First-principles data

r2SCAN meta-GGA predicts that Rb vacancy (V_{Rb}) diffusion in RbF (rubidium fluoride) (rock-salt, q=-1) has a single-hop diffusion barrier at the shortest hop distance of 3.99 Å of 0.69 eV. r²SCAN+rVV10 predicts that monoclinic BaIrCl6 in C2/c has a total magnetic moment per atom of 0.00 μB per atom.